DFT results

Rb<sub>2</sub>KUF<sub>6</sub> [P2<sub>1</sub>/c] | r2SCAN+U shifted to the HSE06 gap | calculated offset of the absorption onset above the band gap: 1.91 eV | direct absorption onset at α = 10 μm⁻¹: 3.75 eV | 589 nm absorption coefficient due to k-conserving transitions: 0.0088 per μm | ideal solar conversion efficiency of a 0.5 micron thick PV cell without phonon-assisted absorption: 1.0 %
BaAu<sub>2</sub>O<sub>2</sub> [I4<sub>1</sub>/amd] | r2SCAN shifted to the HSE06 gap | calculated offset of the absorption onset above the band gap: 0.07 eV | direct absorption onset at α = 10 μm⁻¹: 3.27 eV | 589 nm absorption coefficient due to k-conserving transitions: 0.00 per μm | ideal solar conversion efficiency of a 0.5 micron thick PV cell without phonon-assisted absorption: 8.5 %
TlWF<sub>6</sub> [P-1] | r2SCAN+U shifted to the HSE06 gap | calculated offset of the absorption onset above the band gap: 2.31 eV | direct absorption onset at α = 10 μm⁻¹: 5.06 eV | 589 nm absorption coefficient due to k-conserving transitions: 0.35 per μm | ideal solar conversion efficiency of a 0.5 micron thick PV cell without phonon-assisted absorption: 2.2 %
Rb<sub>4</sub>VS<sub>4</sub> [P4<sub>2</sub>/nmc] | r2SCAN+rVV10 shifted to the HSE06 gap | calculated offset of the absorption onset above the band gap: 0.07 eV | direct absorption onset at α = 10 μm⁻¹: 2.85 eV | 589 nm absorption coefficient due to k-conserving transitions: 3.2 per μm | ideal solar conversion efficiency of a 0.5 micron thick PV cell without phonon-assisted absorption: 9.6 %
Rb<sub>2</sub>Mn<sub>3</sub>O<sub>4</sub> [C2/c] | r2SCAN+U shifted to the HSE06 gap | calculated offset of the absorption onset above the band gap: 0.14 eV | direct absorption onset at α = 10 μm⁻¹: 4.59 eV | 589 nm absorption coefficient due to k-conserving transitions: 0.00 per μm | ideal solar conversion efficiency of a 0.5 micron thick PV cell without phonon-assisted absorption: 13.1 %
double perovskite Y<sub>2</sub>CoRuO<sub>6</sub> | r2SCAN+U shifted to the HSE06 gap | calculated offset of the absorption onset above the band gap: 0.03 eV | direct absorption onset at α = 10 μm⁻¹: 3.08 eV | 589 nm absorption coefficient due to k-conserving transitions: 3.8 per μm | ideal solar conversion efficiency of a 0.5 micron thick PV cell without phonon-assisted absorption: 21.4 %
InGaSeS<sub>2</sub> [Cmc2<sub>1</sub>] | r2SCAN+rVV10 shifted to the HSE06 gap | calculated offset of the absorption onset above the band gap: 0.21 eV | direct absorption onset at α = 10 μm⁻¹: 3.44 eV | 589 nm absorption coefficient due to k-conserving transitions: 0.00 per μm | ideal solar conversion efficiency of a 0.5 micron thick PV cell without phonon-assisted absorption: 9.7 %
C<sub>26</sub>H<sub>42</sub>Si<sub>2</sub> [P-1] | r2SCAN+rVV10 shifted to the HSE06 gap | calculated offset of the absorption onset above the band gap: 0.00 eV | direct absorption onset at α = 10 μm⁻¹: 3.35 eV | 589 nm absorption coefficient due to k-conserving transitions: 0.00 per μm
LaIr<sub>2</sub>O<sub>6</sub> [P-31m] | r2SCAN shifted to the HSE06 gap | calculated offset of the absorption onset above the band gap: 0.13 eV | direct absorption onset at α = 10 μm⁻¹: 0.95 eV | ideal solar conversion efficiency of a 0.5 micron thick PV cell without phonon-assisted absorption: 20.7 %
Sr<sub>3</sub>CoIrO<sub>6</sub> [C2/c] | r2SCAN+U shifted to the HSE06 gap | calculated offset of the absorption onset above the band gap: 0.09 eV | direct absorption onset at α = 10 μm⁻¹: 1.92 eV | 589 nm absorption coefficient due to k-conserving transitions: 16 per μm | ideal solar conversion efficiency of a 0.5 micron thick PV cell without phonon-assisted absorption: 16.5 %
Cs<sub>2</sub>Rb<sub>2</sub>HgSb<sub>2</sub> [R-3m] | r2SCAN+rVV10 shifted to the HSE06 gap | calculated offset of the absorption onset above the band gap: 0.58 eV | direct absorption onset at α = 10 μm⁻¹: 2.21 eV | 589 nm absorption coefficient due to k-conserving transitions: 2.1 per μm | ideal solar conversion efficiency of a 0.5 micron thick PV cell without phonon-assisted absorption: 17.2 %
CsLi2P [R-3m] | r2SCAN+rVV10 shifted to the HSE06 gap | calculated offset of the absorption onset above the band gap: 0.56 eV | direct absorption onset at α = 10 μm⁻¹: 2.63 eV | 589 nm absorption coefficient due to k-conserving transitions: 4.1 per μm | ideal solar conversion efficiency of a 0.5 micron thick PV cell without phonon-assisted absorption: 20.9 %
SrCuPaS4 [P21/m] | r2SCAN shifted to the HSE06 gap | calculated offset of the absorption onset above the band gap: 0.08 eV | direct absorption onset at α = 10 μm⁻¹: 1.59 eV | 589 nm absorption coefficient due to k-conserving transitions: 26 per μm | ideal solar conversion efficiency of a 0.5 micron thick PV cell without phonon-assisted absorption: 31.0 %
wurtz-stannite AgCd<sub>2</sub>GaS<sub>4</sub> | r2SCAN shifted to the HSE06 gap | calculated offset of the absorption onset above the band gap: 0.09 eV | direct absorption onset at α = 10 μm⁻¹: 3.73 eV | 589 nm absorption coefficient due to k-conserving transitions: 0.00 per μm | ideal solar conversion efficiency of a 0.5 micron thick PV cell without phonon-assisted absorption: 15.9 %
YWN<sub>3</sub> [C2/m] | r2SCAN shifted to the HSE06 gap | calculated offset of the absorption onset above the band gap: 0.28 eV | direct absorption onset at α = 10 μm⁻¹: 2.70 eV | 589 nm absorption coefficient due to k-conserving transitions: 3.7 per μm | ideal solar conversion efficiency of a 0.5 micron thick PV cell without phonon-assisted absorption: 23.3 %
FeV(P<sub>2</sub>O<sub>7</sub>)<sub>2</sub> [P1] | r2SCAN+U shifted to the HSE06 gap | calculated offset of the absorption onset above the band gap: 0.02 eV | direct absorption onset at α = 10 μm⁻¹: 2.71 eV | 589 nm absorption coefficient due to k-conserving transitions: 0.00 per μm | ideal solar conversion efficiency of a 0.5 micron thick PV cell without phonon-assisted absorption: 13.9 %
Ac2UNpO8 [P-1] | r2SCAN shifted to the HSE06 gap | calculated offset of the absorption onset above the band gap: 0.17 eV | direct absorption onset at α = 10 μm⁻¹: 2.75 eV | 589 nm absorption coefficient due to k-conserving transitions: 0.00 per μm | ideal solar conversion efficiency of a 0.5 micron thick PV cell without phonon-assisted absorption: 7.1 %
Zn<sub>2</sub>SnS<sub>4</sub> [P-42m] | r2SCAN shifted to the HSE06 gap | calculated offset of the absorption onset above the band gap: 0.12 eV | direct absorption onset at α = 10 μm⁻¹: 3.50 eV | 589 nm absorption coefficient due to k-conserving transitions: 0.00 per μm | ideal solar conversion efficiency of a 0.5 micron thick PV cell without phonon-assisted absorption: 14.3 %
KLiY<sub>2</sub>Se<sub>4</sub> [Cmcm] | r2SCAN+rVV10 shifted to the HSE06 gap | calculated offset of the absorption onset above the band gap: 0.47 eV | direct absorption onset at α = 10 μm⁻¹: 3.49 eV | 589 nm absorption coefficient due to k-conserving transitions: 0.00 per μm | ideal solar conversion efficiency of a 0.5 micron thick PV cell without phonon-assisted absorption: 6.6 %
K<sub>2</sub>Na<sub>2</sub>HgAs<sub>2</sub> [R-3m] | r2SCAN+rVV10 shifted to the HSE06 gap | calculated offset of the absorption onset above the band gap: 0.48 eV | direct absorption onset at α = 10 μm⁻¹: 2.58 eV | 589 nm absorption coefficient due to k-conserving transitions: 2.9 per μm | ideal solar conversion efficiency of a 0.5 micron thick PV cell without phonon-assisted absorption: 19.9 %
TiVO<sub>4</sub> [C2] | r2SCAN+U shifted to the HSE06 gap | calculated offset of the absorption onset above the band gap: 0.16 eV | direct absorption onset at α = 10 μm⁻¹: 2.59 eV | 589 nm absorption coefficient due to k-conserving transitions: 0.86 per μm | ideal solar conversion efficiency of a 0.5 micron thick PV cell without phonon-assisted absorption: 19.2 %
Tl<sub>2</sub>Np<sub>2</sub>HfS<sub>6</sub> [C2/m] | r2SCAN+rVV10 shifted to the HSE06 gap | calculated offset of the absorption onset above the band gap: 0.11 eV | direct absorption onset at α = 10 μm⁻¹: 2.05 eV
PtSeO<sub>3</sub> [C2/m] | r2SCAN+rVV10 shifted to the HSE06 gap | calculated offset of the absorption onset above the band gap: 0.79 eV | direct absorption onset at α = 10 μm⁻¹: 3.52 eV | 589 nm absorption coefficient due to k-conserving transitions: 0.00 per μm | ideal solar conversion efficiency of a 0.5 micron thick PV cell without phonon-assisted absorption: 5.3 %
Cs2Na2NpTe4 [C2/m] | r2SCAN+rVV10 shifted to the HSE06 gap | calculated offset of the absorption onset above the band gap: 0.09 eV